Within r2SCAN meta-GGA, Y₅PdTe₄ (R3̄m, #166) is found to have a density of 6.16 g/cm³, an energy above competing phases of 39 meV/atom, a cohesive energy of 4.77 eV/atom and a states at Fermi level of 0.56 per eV per atom.
Within r2SCAN meta-GGA, BaLaF₄ (P4/mmm, #123) is found to have a density of 5.25 g/cm³, a cohesive energy of 5.59 eV/atom and a states at Fermi level of 0.13 per eV per atom.
Gd₅Pt₂Sb (I4/mcm, #140) was studied in r2SCAN meta-GGA, where its density equals 10.13 g/cm³, its energy above competing phases equals 8 meV/atom, its cohesive energy equals 5.29 eV/atom and its states at Fermi level equals 0.87 per eV per atom.
Within r2SCAN+D4, β-germanium telluride is found to have a density of 6.32 g/cm³. As measured, GeTe (Fm-3m) has a density of 6.19 g/cm³ (β, cubic).
Na2PbCl6 (P-31m) was studied in r2SCAN+rVV10, where its density equals 3.37 g/cm³, its energy above competing phases equals 63 meV/atom and its cohesive energy equals 2.90 eV/atom.
Li₂NiO₂F (Immm, #71) was studied in r2SCAN+U, where its density equals 4.08 g/cm³ and its energy above competing phases equals 68 meV/atom.
Within r2SCAN meta-GGA, Tl2TeO6 (P-31m) is found to have a density of 9.06 g/cm³, an energy above competing phases of 159 meV/atom, a cohesive energy of 3.40 eV/atom and a states at Fermi level of 0.09 per eV per atom.
Ca2CrCl6 (P-1) was studied in r2SCAN+rVV10, where its density equals 2.48 g/cm³, its energy above competing phases equals 35 meV/atom and its cohesive energy equals 4.10 eV/atom.
SnGeS2 (R3m) was studied in r2SCAN meta-GGA, where its density equals 3.85 g/cm³, its energy above competing phases equals 125 meV/atom and its cohesive energy equals 3.54 eV/atom.
Within GGA-PBE, V2NiP (I-42m) is found to have a density of 6.54 g/cm³, a cohesive energy of 5.36 eV/atom and a states at Fermi level of 0.74 per eV per atom.
Within r2SCAN meta-GGA, VIrPt2 (P4/mmm) is found to have a density of 18.23 g/cm³, an energy above competing phases of 60 meV/atom, a cohesive energy of 6.26 eV/atom and a states at Fermi level of 0.93 per eV per atom.
Within r2SCAN meta-GGA, Nb₂AlN (P3̄m1, #164) is found to have a density of 6.66 g/cm³, an energy above competing phases of 262 meV/atom, a cohesive energy of 6.01 eV/atom and a states at Fermi level of 0.51 per eV per atom.
Within r2SCAN+rVV10, NaNbN₂ (Cm, #8) is found to have a density of 5.00 g/cm³ and a cohesive energy of 5.41 eV/atom.
Within r2SCAN+rVV10, RbSbAs (C2/m) (no spin) is found to have a density of 4.46 g/cm³ and a cohesive energy of 2.65 eV/atom.
Within r2SCAN+U, Li₂CoMnO₄ (P1, #1) is found to have a density of 4.61 g/cm³.
Within r2SCAN meta-GGA, Si₂CO₆ (R3̄m, #166) is found to have a density of 2.62 g/cm³, an energy above competing phases of 79 meV/atom and a cohesive energy of 6.17 eV/atom.